Formula	Case	Theory	no-phonon line energy for electron trapping by the defect in charge state -1 [eV]	dFC (electron capture, initial charge state -1) [eV]	Average phonon energy ⟨ħω⟩ for electron trapping at a defect of charge -1 [meV]	Huang–Rhys factor (lower bound) for electron capture in the -1 charge state	Classical barrier for nonradiative electron capture in the -1 charge state [eV]	Photoluminescence peak energy for radiative recombination of a conduction-band electron with the defect in charge state -1 [eV]
monoclinic zirconium(IV) oxide	nickel on the zirconium site	r²SCAN with HSE06 band edges	3.33	1.02	69	14.7	1.32	2.31